DFT results

| crystal | space group | system | method | remark | result |
|---|---|---|---|---|---|
| ordered Cs0.5Li0.5NH2SO3 | P-1 | hole transport | HSE06 + SOC | The holes are so heavy that they may hop rather than move in bands, which the calculation assumes | Seebeck coefficient at 600 K and a carrier concentration of 1e+18 cm⁻³ 770 μV K⁻¹; Seebeck coefficient at 600 K and a carrier concentration of 1e+19 cm⁻³ 572 μV K⁻¹; Seebeck coefficient at 600 K and a carrier concentration of 1e+20 cm⁻³ 373 μV K⁻¹; Seebeck coefficient at 600 K and a carrier concentration of 1e+21 cm⁻³ 175 μV K⁻¹ |
| MgTeF6 | R-3 | - | DFT-r2SCAN | - | bulk modulus B0 17 GPa |
| orthorhombic Ca2Si | Pnma | electrons | HSE06 + SOC | - | maximum S²σ/τ at 300 K 8.5 ×10¹⁰ W/(m K² s); maximum S²σ/τ at 600 K 26 ×10¹⁰ W/(m K² s); maximum S²σ/τ at 900 K 48 ×10¹⁰ W/(m K² s) |
| CrRuP | Pnma | (112) facet | DFT-r2SCAN | - | surface energy σ 1.92 J/m² |
| CsLiTlI3 | Cmcm | - | r²SCAN+rVV10 | - | energy above hull (E_hull) 27 meV atom⁻¹; cohesive energy Ec 2.79 eV/atom; ρ_calc 4.73 g/cm^3; SOC-corrected formation energy -1.234 eV/atom |
| Ni2Si | P-62m | - | DFT-r2SCAN | - | optical reflectivity R at 450 nm 46 %; optical reflectivity R at 550 nm 51 %; optical reflectivity R at 633 nm 57 %; optical reflectivity R at 650 nm 57 % |
| InSiTe3 | P-31m | +1% (0001) biaxial strain, out-of-plane dimension fixed | HSE06+D3 | - | average nearest-neighbor distance 2.569 angstrom; shortest Te nearest-neighbour distance 2.509 angstrom; largest Te–ligand distance in the first coordination shell 2.509 angstrom |
| GaOCl | Pmmn | - | r²SCAN+rVV10 | - | vibrational contribution to the free energy at 50 K 55 meV atom⁻¹; vibrational contribution to the free energy at 100 K 53 meV atom⁻¹; vibrational contribution to the free energy at 200 K 41 meV atom⁻¹; vibrational contribution to the free energy at 298 K 21 meV atom⁻¹; vibrational contribution to the free energy at 600 K -78 meV atom⁻¹; vibrational contribution to the free energy at 1000 K -267 meV atom⁻¹ |
| Ni2RhIr2 | C2/m | - | r²SCAN+rVV10 | - | bulk modulus B0 291 GPa |
| Ca2IBr3 | P-3m1 | - | r²SCAN + SOC | - | valence-band spin-splitting energy 0.00 meV; valence-band spin-splitting coefficient α 0.00 eV Å; energy separation of the spin-split conduction bands 0.00 meV; spin-splitting coefficient α for conduction electrons 0.00 eV Å |
| RbKAgBr3 | P21/m | - | r²SCAN+rVV10 | - | number of 4p electrons per bromine atom in filled states 5.7; occupied Br 4p band center relative to the valence band maximum -1.13 eV |
| Cs2SnBr4I2 | I4/mmm | - | BEEF-vdW | - | VRH shear modulus G 4.54 GPa; VRH Young's modulus 11.68 GPa; elastic stiffness c11 15.79 GPa; elastic stiffness c12 4.57 GPa; elastic stiffness c13 7.31 GPa |
| BiIn2CrO6 | R3 | - | r²SCAN+U shifted to the HSE06 gap | - | refractive index at 589 nm (E ⊥ c) 2.37; n (E ∥ c, λ = 589 nm) 2.34 |
| Mg3BN3 | P4/mmm | sodium incorporated on the magnesium sublattice (Na_Mg) | r²SCAN, against HSE06's band edges | - | acceptor transition level relative to the valence band maximum 0.57 eV; deepest defect level measured from the nearest band edge 0.57 eV |
| Ca2PtAu | Amm2 | - | DFT-r2SCAN | - | C11 95.5 GPa; C12 48.2 GPa; C13 55.8 GPa; C22 76.6 GPa; C23 37.0 GPa; C33 111 GPa |
| SrPt3Ge | I4mm | - | DFT-r2SCAN | - | formation energy per atom -0.81 eV/atom |
| monoclinic KErW2O8 | - | - | DFT-HSE06 | 4f levels left out | calculated energy band gap 5.12 eV |
| Ag6BiAsO8 | R3 | - | optB88-vdW | doubtful: it relaxed to a cell whose proportions differ from the given one's by over 8% | density of states within about 0.4 eV of the Fermi energy 0.569 states/eV per atom |
| MgRh5 | P-62m | - | MACE-MPA-0 (machine-learned potential) | without LO-TO splitting | highest Γ-point phonon frequency 282 1/cm |
| Zn2Ni3O8 | P63mc | - | DFT-HSE06 | - | calculated energy band gap 1.84 eV |
| Mg4Pd7Au | P-1 | - | DFT-r2SCAN | - | average Mg Bader charge 1.58 e; average Pd Bader charge -0.83 e; average Au Bader charge -0.50 e |
| Hf2Nb2CN3 | P2/m | neutral antisite nitrogen on the carbon sublattice (N_C), vs. pure elements, 32 atoms/cell | DFT-HSE06 | doubtful: it includes the strain energy of another functional's geometry | E_f -1.59 eV |
| Mn3Sc3Se8 | R-3m | - | DFT-HSE06 | - | calculated direct band gap 0.76 eV |
| Sr2CaPt7B2 | R-3m | - | DFT-r2SCAN | - | width of the hyperbolic region 0.00 eV; average interband contribution to Im(ε) in the 800–2500 nm range 41 |